Computed values

r²SCAN run on GdGa0.125Sc0.875O3 (space group Pnma), random alloy finished: mean magnitude of ms(Gd) inside atomic spheres = 6.85 μ_B